When alpha-MnMoO<sub>4</sub> [#12] is calculated with r²SCAN+U, the maximum atomic magnetic moment μ<sub>max</sub> is 4.16 μB, the saturation magnetisation μ_0M_s is 0.00 T and the energy of the lowest non-ferromagnetic order relative to the ferromagnetic state is -4 meV per magnetic atom.